Simulation summary

r2SCAN run on orthorhombic In2VO5 [#62] finished: crystallographic density D_x = 6.40 g/cm3, formation energy ΔE_cp relative to the most competing phases = 9 meV/atom, E_coh per atom = 5.10 eV/atom, Fermi-level density of states = 0.28 per eV per atom; vs experiment: density 6.52 g/cm³ (single crystal, measured density)
r²SCAN+U run on monoclinic Al2CrBO6 [#4] finished: crystallographic density D_x = 4.14 g/cm3
r²SCAN+rVV10 run on tetragonal ThPtSi [#109] finished: crystallographic density D_x = 11.91 g/cm3, E_coh per atom = 7.04 eV/atom, Fermi-level density of states = 0.70 per eV per atom
r2SCAN run on TaNbN2 [Imm2] finished: crystallographic density D_x = 11.59 g/cm3, formation energy ΔE_cp relative to the most competing phases = 20 meV/atom, E_coh per atom = 7.32 eV/atom, Fermi-level density of states = 0.06 per eV per atom
PBE run on hexagonal BaCaGe [#194] finished: crystallographic density D_x = 4.22 g/cm3, formation energy ΔE_cp relative to the most competing phases = 165 meV/atom, E_coh per atom = 2.94 eV/atom, Fermi-level density of states = 0.09 per eV per atom
r2SCAN run on tetragonal KCu2Si2 [#139] finished: crystallographic density D_x = 4.23 g/cm3, E_coh per atom = 3.52 eV/atom, Fermi-level density of states = 0.433 per eV per atom
r2SCAN run on tetragonal tantalum monohydride [#129] finished: crystallographic density D_x = 14.78 g/cm3, formation energy ΔE_cp relative to the most competing phases = 19 meV/atom, Fermi-level density of states = 0.14 per eV per atom; vs experiment: TaH (phase not stated): density 15.1 g/cm³ (given as specific gravity)
r2SCAN run on Gd2SnSe4 [Fdd2] finished: crystallographic density D_x = 6.09 g/cm3, formation energy ΔE_cp relative to the most competing phases = 93 meV/atom, E_coh per atom = 4.63 eV/atom
r2SCAN run on rhombohedral Na2Sr8Si3Bi2 [#166] finished: crystallographic density D_x = 3.64 g/cm3, E_coh per atom = 2.94 eV/atom
r2SCAN run on rhombohedral Cd3Sb5O14 [#166] finished: crystallographic density D_x = 6.85 g/cm3, formation energy ΔE_cp relative to the most competing phases = 71 meV/atom, E_coh per atom = 3.99 eV/atom, Fermi-level density of states = 0.08 per eV per atom
r²SCAN+rVV10 run on monoclinic Zr2IBr3 [#11] finished: crystallographic density D_x = 5.53 g/cm3, formation energy ΔE_cp relative to the most competing phases = 31 meV/atom, E_coh per atom = 4.34 eV/atom
r2SCAN run on trigonal lithium hexafluorogermanate [#150] finished: crystallographic density D_x = 3.60 g/cm3, formation energy ΔE_cp relative to the most competing phases = -68 meV/atom, E_coh per atom = 4.33 eV/atom
LDA run on tetragonal Mg3NiPt2Sn3 [#119] finished: crystallographic density D_x = 8.39 g/cm3, Fermi-level density of states = 0.44 per eV per atom
r2SCAN run on hexagonal MnCoSi [#189] finished: crystallographic density D_x = 6.56 g/cm3, formation energy ΔE_cp relative to the most competing phases = 24 meV/atom, E_coh per atom = 4.65 eV/atom, Fermi-level density of states = 0.48 per eV per atom
r2SCAN run on NiAs-type nickel selenide finished: crystallographic density D_x = 7.08 g/cm3, E_coh per atom = 3.94 eV/atom; vs experiment: density 7.2 g/cm³ (hexagonal, 298 K); NiSe (phase not stated): cohesive energy 728 kJ/mol (heats of formation)
PBE run on rhombohedral Sb4Se3 [#166] finished: crystallographic density D_x = 5.83 g/cm3, formation energy ΔE_cp relative to the most competing phases = 10 meV/atom, E_coh per atom = 2.84 eV/atom, Fermi-level density of states = 0.03 per eV per atom
r²SCAN+U run on rhombohedral molybdenum trifluoride [#167] finished: crystallographic density D_x = 4.47 g/cm3, formation energy ΔE_cp relative to the most competing phases = -287 meV/atom; vs experiment: density 4.64 g/cm³
PBE run on CrS2 [P2/c] finished: crystallographic density D_x = 3.16 g/cm3, formation energy ΔE_cp relative to the most competing phases = 107 meV/atom, E_coh per atom = 3.99 eV/atom
PBE run on orthorhombic MnRh [#57] finished: crystallographic density D_x = 9.58 g/cm3, formation energy ΔE_cp relative to the most competing phases = 138 meV/atom, E_coh per atom = 4.93 eV/atom, Fermi-level density of states = 1.00 per eV per atom
r²SCAN+D4 run on (NS2Cl2)2(S2O6) [P-1] finished: crystallographic density D_x = 2.10 g/cm3, formation energy ΔE_cp relative to the most competing phases = 190 meV/atom
PBE run on rhombohedral Ag4BiTa3O12 [#148] finished: crystallographic density D_x = 8.92 g/cm3, formation energy ΔE_cp relative to the most competing phases = 112 meV/atom, E_coh per atom = 5.31 eV/atom, Fermi-level density of states = 0.12 per eV per atom
r2SCAN run on tetragonal NiIrBe3 [#107] finished: crystallographic density D_x = 9.66 g/cm3, E_coh per atom = 5.10 eV/atom, Fermi-level density of states = 0.298 per eV per atom
r²SCAN+U run on Lu4CuFe3O12 [P-1] finished: crystallographic density D_x = 8.61 g/cm3, formation energy ΔE_cp relative to the most competing phases = 7 meV/atom
r2SCAN run on hexagonal Ta3Tc3BP2 [#189] finished: crystallographic density D_x = 12.34 g/cm3, formation energy ΔE_cp relative to the most competing phases = 33 meV/atom, E_coh per atom = 6.88 eV/atom, Fermi-level density of states = 0.37 per eV per atom
r2SCAN run on monoclinic Cs4AsI [#11] finished: crystallographic density D_x = 3.92 g/cm3, formation energy ΔE_cp relative to the most competing phases = 18 meV/atom, E_coh per atom = 2.01 eV/atom
r2SCAN run on δ-Pd2Al3 finished: crystallographic density D_x = 6.10 g/cm3, formation energy ΔE_cp relative to the most competing phases = -53 meV/atom, Fermi-level density of states = 0.22 per eV per atom; vs experiment: density 6.132 g/cm³ (X-ray)
r2SCAN run on cubic Li4Co3H12 [#229] finished: crystallographic density D_x = 2.82 g/cm3, formation energy ΔE_cp relative to the most competing phases = 37 meV/atom, E_coh per atom = 2.76 eV/atom, Fermi-level density of states = 0.04 per eV per atom
r2SCAN run on tetragonal CdAu2F8 [#89] finished: crystallographic density D_x = 6.49 g/cm3, E_coh per atom = 2.88 eV/atom
r²SCAN+rVV10 run on CdTi(BO3)2 [P-31c] finished: crystallographic density D_x = 4.58 g/cm3, formation energy ΔE_cp relative to the most competing phases = 14 meV/atom, E_coh per atom = 6.21 eV/atom
r²SCAN+U run on FeGeO3 [P1] finished: crystallographic density D_x = 5.77 g/cm3, formation energy ΔE_cp relative to the most competing phases = 20 meV/atom
r2SCAN run on hexagonal V2CrB2P2 [#194] finished: crystallographic density D_x = 5.39 g/cm3, formation energy ΔE_cp relative to the most competing phases = 53 meV/atom, E_coh per atom = 5.28 eV/atom, Fermi-level density of states = 0.53 per eV per atom
PBE run on Bi4O3(PO4)2 [P1] finished: crystallographic density D_x = 6.85 g/cm3, formation energy ΔE_cp relative to the most competing phases = 62 meV/atom, E_coh per atom = 4.68 eV/atom